Computed values

[HSE06 hybrid DFT] Al2AgPSeS in No. 36: unit cell volume = 531.4 Å³, number of formula units Z = 4
[r2SCAN meta-GGA] TaMnCa2O6 in No. 11: cell volume V (Z = 2) = 235.0 Å³, volume per atom = 11.75 Å³
[DFT (PBE)] L10 ZnPt: volume of the unit cell = 29.24 Å³, number of atoms in the cell = 2
[r2SCAN meta-GGA] cubic perovskite HgCsF3 in No. 221: unit cell volume (5 atoms) = 96.45 Å³